Computed values

Calculations on Ti4AuAsC2 [P-6m2] with DFT-PBEsol yield an elastic constant C33 of 296.6 GPa, an elastic constant C44 of 73.76 GPa, a Poisson's ratio (Hill average) of 0.374, a longitudinal speed of sound in a polycrystal of 5.615 km/s, a transverse speed of sound in a polycrystal of 2.517 km/s and an elastic Debye temperature of 357.5 K.

With BLYP, we obtain for D03 Fe3Si an elastic constant C33 of 248 GPa, an elastic constant C44 of 110 GPa and an elastic constant C66 of 110 GPa. Measurements on it find a C44 of 135 GPa (single crystal, 293 K, ultrasonic).